DFT results

When AuCuSe5Ta2 (Pm) is calculated with r2SCAN+rVV10, the unit-cell volume (72 atoms) is 1555 Å³.